Calculated properties

* MgMnSn2O6 (R3): DFT-HSE06 net magnetic moment 0.50 μB/atom
* Tl3UPu3Se8 (R-3m): r2SCAN+rVV10 energy above hull 21 meV/atom, cohesive energy 4.46 eV/atom, density 7.76 g/cm³
* Gd5O4(SeO3)2Br3 (C2/m): DFT-r2SCAN shear modulus 29.1 GPa, Young's modulus 74.6 GPa, Poisson ratio 0.28, density 6.44 g/cm³, hydrostatic bulk modulus 46.2 GPa, universal anisotropy index 2.6
* EuMg5Bi2Sb2 (P-3m1): r2SCAN+rVV10 spin polarisation of current 99 %
* Sn3WTe5 (Pc): HSE06+D3 formation energy -0.21 eV/atom
* ZrBeSi (P63/mmc): DFT-r2SCAN unscreened plasma energy of free electrons 2.67 eV, lowest plasmon 18.16 eV, sunlight absorbed by an opaque piece 46 %, daylight through a 10 nm film 23 %, width of hyperbolic range 0.00 eV, mean interband ε2 from 800 to 2500 nm 35
* ZrCu2Si2 (I4/mmm): DFT-PBEsol theoretical band gap 0.00 eV
* PdAuAl (Cmcm): DFT-r2SCAN permittivity at 633 nm (ε1) -13, permittivity at 633 nm (ε2) 6.6
* glassy WTaSiB (atomic ratio W:Ta:Si:B = 50:15:8:27): DFT-r2SCAN (remark: a learned potential made the glass) harmonic heat capacity (500 K) 0.187 J/(g K), harmonic heat capacity (600 K) 0.191 J/(g K)
* Hf2ZrGa3Al6 (Fmmm), under biaxial strain of +1.6% in the (001) plane: DFT-r2SCAN lowest optical phonon at the zone centre (negative if imaginary) 65.32 cm⁻¹
* largely disordered CaW on amorphous Al2O3 with 2 O/nm² between them: DFT-r2SCAN (remark: a learned potential made the glass) work function of the parted electrode 2.864 eV, unrelaxed work of separation 3.345 J/m²
* LuIn2Ga2N5 (Immm): DFT-PBEsol hole mass (harmonic mean over directions) 0.507 m_e
* rock-salt titanium carbide (Fm-3m), type: zinc blende: the RPA on a second structure type (on r2SCAN's orbitals) relative energy of the zinc-blende form by the RPA 719 meV per atom
* FeRhPt4 (Amm2), at the lattice parameters of FeRhNi4: DFT-PBEsol lowest optical phonon at the zone centre (negative if imaginary) 143.3 cm⁻¹
* MnNiAl2 (Fm-3m), non-spin-polarized: DFT-r2SCAN density 5.89 g/cm³, cohesive energy 4.08 eV/atom, states at Fermi level 0.53 per eV per atom
* chlorothiazide form I (C7H6O4N3S2Cl): r2SCAN+rVV10 shifted to the HSE06 gap onset of direct absorption at 1 per μm 4.52 eV, theoretical onset above band gap 0.06 eV, onset of direct absorption at 10 per μm 4.56 eV, direct absorption at 589 nm 0.00 per μm, efficiency of an ideal solar cell 0.5 μm thick by direct absorption 0.0 %
* Ba7Al2Se9 (P312): r2SCANh volume 36.3 Å³/atom
* SrBi(CO3)2 (C2/c), neutral bismuth-site vacancy, bismuth-rich environment: DFT-r2SCAN (remark: Another defect let the crystal relax to a form that is 5 meV per atom lower, so the crystal may be unstable, though in a metal so small a gain may come from the sampling of k-points) formation energy 1.95 eV
* orthorhombic dimolybdenum carbide, isolated Ni solute atom: DFT-r2SCAN (remark: it replaces Mo; with a chemical potential of -0.08 eV for the replaced atom) heat of solution from its element 1.02 eV
* Pt2Se3Te (Pm): r2SCAN+D3(BJ) lattice constant a 5.177 Å, lattice constant b 3.817 Å, lattice constant c 6.606 Å
* Na2Ce3Br8 (P1): r2SCAN+U electron mass (at 7° from the normal to the bc plane) 29 m_e
* HfCoRhGa (F-43m): DFT-r2SCAN theoretical band gap 0.00 eV
* Ba2CrMoO6 (I4/mmm): r2SCAN+U rms displacement along one axis at 0 K (Ba) 0.033 Å, rms displacement along one axis at 0 K (Cr) 0.036 Å, rms displacement along one axis at 0 K (Mo) 0.029 Å, rms displacement along one axis at 0 K (O) 0.055 Å
* Pd6Ag2S (Fm-3m): DFT-r2SCAN unscreened plasma energy of free electrons 2.24 eV, sunlight absorbed by an opaque piece 45 %, daylight through a 10 nm film 35 %, mean interband ε2 from 800 to 2500 nm 47
* TaCo3Ru4 (Im-3m), double counting: fixed, bands: r2scan, kelvin: 600: r2SCAN+DMFT at 600 K with a fixed double counting, paramagnetic paramagnet's gap by DMFT 0.0 eV, paramagnet's largest lasting local moment along one axis by DMFT 0.90 μB, largest instantaneous local moment along one axis by DMFT 1.66 μB
* B4 zinc oxide, oxygen-site fluorine complexed with oxygen-site nitrogen: DFT-HSE06 (remark: F_O–N_O(+5) has rearranged away from the named sites; F_O–N_O(+5) may not be converged) net spin moment (charge +5) 1 μB
* La5O2NS4 (C2/m): r2SCAN with spin–orbit coupling undoped Seebeck coefficient (best conducting, 900 K) 151 μV/K, undoped Seebeck coefficient (second, 900 K) -813 μV/K, undoped Seebeck coefficient (third, 900 K) -1072 μV/K
* KGd(CO3)F2 (Fddd): DFT-r2SCAN highest phonon frequency 1528 cm-1, highest longitudinal phonon frequency at gamma 1528 cm-1
* CaPd2P2 (I4/mmm), (101) surface, ending in half a plane of Ca over Pd: DFT-r2SCAN outer atoms move out from slab middle (Ca) -0.29 Å
* Ti5InBi2 (I4/mcm): DFT-r2SCAN unscreened plasma energy of free electrons 2.11 eV, least unscreened plasma energy over polarisations 1.43 eV, lowest plasmon 16.47 eV, sunlight absorbed by an opaque piece 48 %, daylight through a 10 nm film 31 %, width of hyperbolic range 0.00 eV
* C18H12N2O (Pc): r2SCAN+rVV10 nearest neighbours (C–H) 1.08 Å, nearest neighbours (C–O) 1.23 Å, nearest neighbours (C–N) 1.29 Å, nearest neighbours (C–C) 1.37 Å
* Ba6Ge2NF (P21/c), n-type carriers: r2SCAN with spin–orbit coupling (remark: The undoped crystal's own electrons and holes change the coefficient by 10 μV/K or more up to 10¹⁸ per cm³ at 600 K and up to 10¹⁹ at 900 K, and the second set's often at heavier doping and lower temperature too. Those values hang on the gap, and on giving electrons and holes the same relaxation time. r2SCAN usually makes a gap too narrow. HSE06 gives these bands a gap of 0.78 eV) Seebeck coefficient at 300 K (doping 1e+18 per cm³) -448 μV/K, Seebeck coefficient at 300 K (doping 1e+19 per cm³) -254 μV/K, Seebeck coefficient at 300 K (doping 1e+20 per cm³) -94 μV/K, Seebeck coefficient at 300 K (doping 1e+21 per cm³) -49 μV/K